1. zinc silicon diarsenide (Pna21): DFT (PBEsol) lowest ω_opt(Γ) (< 0 if imaginary) 57.88 cm^-1
2. Ca1 O6 Os2 (P-31m): DFT (r2SCAN) m_e* (DOS) 3.3 m0, N_C (300 K) 1.5e+20 cm^-3, CB1–CB2 separation within the CBM spin channel 0.03 eV, hole mass 2.7 m0, DOS effective mass m*_DOS (holes) 6.2 m0, 300 K effective density of valence-band states N_V 3.9e+20 cm^-3
3. rubidium hexafluoroscandate (Fm-3m): r²SCAN+rVV10 V/N 19.4 Å3/atom
4. β-indium(II) selenide (P63/mmc), Sb_Se center: r²SCAN+rVV10 with HSE06 band edges no. of unpaired electrons for defect charge 0 1, no. of unpaired electrons for defect charge -1 0.00
5. Al1 Cd3 Pt4 (I4/mmm): DFT (PBEsol) heat of formation -0.49 eV per atom
6. Fe1 Ni1 Rh2 (I4/mmm): DFT (r2SCAN) mean Fe Bader volume 9.9 Å3, mean Ni Bader volume 10.6 Å3, mean Rh Bader volume 15.2 Å3
7. copper germanium selenide (Cc): HSE06+SOC largest principal hole effective mass 1.5 m0, DOS effective mass m*_DOS (holes) 0.59 m0, 300 K effective density of valence-band states N_V 1.1e+19 cm^-3 [measured: Cu2GeSe3 (Imm2): hole mass 0.4 m_e]
8. Ge3 Pt1 Sr2 Zn4 (P-4m2): DFT (r2SCAN) interband contribution to ε_2 at 0.5 eV 48, interband contribution to ε_2 at 0.75 eV 23, interband contribution to ε_2 at 1 eV 23, interband contribution to ε_2 at 1.25 eV 19, interband contribution to ε_2 at 1.5 eV 12, interband contribution to ε_2 at 2 eV 22
9. Ba1 Ge2 Ni3 (P63/mmc): DFT (r2SCAN) unscreened Drude plasma energy 4.54 eV, smallest eigenvalue of the unscreened plasma frequency tensor 1.86 eV, lowest volume plasmon energy E_p 12.29 eV, plasmonic FOM (−Re ε/Im ε) at 633 nm 0.12, solar absorptance of an opaque sample 44 %, fraction of daylight transmitted by a 10-nm-thick film 41 %
10. Na3NdSc2Te6 (C2/m), Mg on Nd's site: hybrid DFT (HSE06) (remark: 4f levels left out) ε(0/-1) − E_v 0.02 eV, E_c − ε(0/-1) 1.49 eV
11. Ag3InAl2Se6 (I-4), at 2 GPa: DFT (PBEsol) V/N 24.3 Å3/atom
12. ordered ZnSe0.25S0.75 (11-20) (R3m), outermost layer Zn4SeS3, subsurface Zn4SeS3, from the bulk band edges: DFT (r2SCAN) E_vac − E_VBM 5.93 eV
13. tetragonal W5Si3(100) grown on tetragonal Ta2Se(001): r²SCAN+rVV10 work of separation W_sep 1.26 J m-2, shortest distance across the interface 2.54 Å, contact potential across the interface 0.773 eV
14. BaMnCr2O8 (P-3m1): r²SCAN+U net magnetic moment μ 0.42 μB/atom
15. amorphous As29Ge19Se30Si22: r²SCAN+rVV10 (remark: a learned potential made the glass; this method failed its lab check; its conductivities tend to be low) Allen–Feldman (AF) thermal conductivity at room temperature 0.205 W/m·K, thermal diffusivity (300 K) 0.139 mm²/s
16. Au2 Ba1 Sn1 Zn1 (I-4m2): DFT (r2SCAN) (remark: metallic, and in good metals electrons carry most of the heat) Pugh's ratio B/G 3.53, longitudinal sound velocity v_L 3.06 km s⁻¹, transverse acoustic velocity 1.39 km s⁻¹, v_m 1.56 km s⁻¹, Θ_D 160 K, κ_ph,min 0.38 W/m·K